| Formula | Space group | Functional | Remark | Result |
|---|---|---|---|---|
| ZrCoNiZn | F-43m, cubic | DFT (r2SCAN) | - | hull distance 21 meV atom⁻¹; atomization energy per atom 4.46 eV atom⁻¹; density of states at the Fermi level 0.41 per eV per atom; Sommerfeld parameter γ from the bare DOS at E_F 3.84 mJ/(mol K²); mass density 8.18 g/cm3 |
| In9GaSn2 | Pmmm, orthorhombic | DFT (r2SCAN) | - | atomization energy per atom 2.52 eV atom⁻¹; density of states at the Fermi level 0.41 per eV per atom; Sommerfeld parameter γ from the bare DOS at E_F 11.5 mJ/(mol K²); mass density 7.17 g/cm3; E_form (SOC) 0.059 eV atom⁻¹ |
| HoPtSn | P-62m, hexagonal | DFT (r2SCAN) | 4f levels left out | hull distance 0.0 meV atom⁻¹; density of states at the Fermi level 0.28 per eV per atom; Sommerfeld parameter γ from the bare DOS at E_F 2.01 mJ/(mol K²); mass density 12.44 g/cm3; E_form (SOC) -1.180 eV atom⁻¹ |
| BaZn3 | R-3m, rhombohedral | DFT (r2SCAN) | - | hull distance 14 meV atom⁻¹; atomization energy per atom 1.84 eV atom⁻¹; density of states at the Fermi level 0.56 per eV per atom; Sommerfeld parameter γ from the bare DOS at E_F 5.28 mJ/(mol K²); mass density 5.67 g/cm3 |
| non-crystalline 48.1In2O3–51.9SnO2 (mol%) | - | r2SCAN+rVV10 | a learned potential made the glass | S_vib at T = 300 K 2.59 k_B per atom; vibrational zero-point energy 63.4 meV atom⁻¹ |
| LaAg5Al7 | Imm2 | DFT (r2SCAN) | - | hull distance 2 meV atom⁻¹; atomization energy per atom 3.55 eV atom⁻¹; density of states at the Fermi level 0.25 per eV per atom; Sommerfeld parameter γ from the bare DOS at E_F 7.7 mJ/(mol K²); mass density 6.17 g/cm3 |
| Pd7Te3 | C2/m | DFT (r2SCAN) | - | hull distance 102 meV atom⁻¹; atomization energy per atom 3.77 eV atom⁻¹; density of states at the Fermi level 0.58 per eV per atom; Sommerfeld parameter γ from the bare DOS at E_F 13.7 mJ/(mol K²); mass density 10.45 g/cm3; E_form (SOC) -0.202 eV atom⁻¹ |
| ScIrZn2 | Pmmn, orthorhombic | DFT (r2SCAN) | - | hull distance 77 meV atom⁻¹; atomization energy per atom 4.12 eV atom⁻¹; density of states at the Fermi level 0.44 per eV per atom; Sommerfeld parameter γ from the bare DOS at E_F 4.12 mJ/(mol K²); mass density 10.02 g/cm3; E_form (SOC) -0.584 eV atom⁻¹ |
| NbPN3 | Amm2, orthorhombic | DFT (r2SCAN) | - | hull distance 61 meV atom⁻¹; atomization energy per atom 5.57 eV atom⁻¹; density of states at the Fermi level 0.14 per eV per atom; Sommerfeld parameter γ from the bare DOS at E_F 1.70 mJ/(mol K²); mass density 3.99 g/cm3 |
| NiMnAsO6 | P-31c, trigonal | r2SCAN+U | - | hull distance 84 meV atom⁻¹; density of states at the Fermi level 0.38 per eV per atom; Sommerfeld parameter γ from the bare DOS at E_F 8.01 mJ/(mol K²); mass density 5.46 g/cm3 |
| Ta2AuAl | Pmmm, orthorhombic | DFT (r2SCAN) | - | hull distance 85 meV atom⁻¹; atomization energy per atom 5.94 eV atom⁻¹; density of states at the Fermi level 0.47 per eV per atom; Sommerfeld parameter γ from the bare DOS at E_F 4.40 mJ/(mol K²); mass density 14.4 g/cm3; E_form (SOC) -0.234 eV atom⁻¹ |
| Ti4FeRh | P4/mmm | DFT (r2SCAN) | - | hull distance 41 meV atom⁻¹; atomization energy per atom 5.18 eV atom⁻¹; density of states at the Fermi level 0.71 per eV per atom; Sommerfeld parameter γ from the bare DOS at E_F 10.02 mJ/(mol K²); mass density 6.60 g/cm3 |